DFT results

According to r²SCAN, VPd6Cu2 [C2/m] has an energy above hull of 30 meV/atom, a cohesive energy of 4.28 eV/atom, a states at Fermi level of 0.65 per eV per atom, an unenhanced Sommerfeld coefficient of 13.68 mJ/(mol K²) and a density of 10.71 g/cm³.
At the r²SCAN level, YPt$_{2}$In$_{5}$ [Immm] shows an energy above hull of 109 meV/atom, a cohesive energy of 4.02 eV/atom, a states at Fermi level of 0.35 per eV per atom, an unenhanced Sommerfeld coefficient of 6.64 mJ/(mol K²), a density of 9.84 g/cm³ and a formation energy with spin-orbit coupling of -0.571 eV/atom.
At the r²SCAN level, NaPd2PtSi2 [Imm2] shows an energy above hull of 0.0 meV/atom, a cohesive energy of 4.72 eV/atom, a states at Fermi level of 0.22 per eV per atom, an unenhanced Sommerfeld coefficient of 3.18 mJ/(mol K²), a density of 8.25 g/cm³ and a formation energy with spin-orbit coupling of -0.656 eV/atom.
At the r²SCAN level, Y$_{6}$Mg$_{5}$Zn [Cmmm] shows an energy above hull of 14 meV/atom, a cohesive energy of 3.04 eV/atom, a states at Fermi level of 1.11 per eV per atom, an unenhanced Sommerfeld coefficient of 31.4 mJ/(mol K²) and a density of 3.71 g/cm³.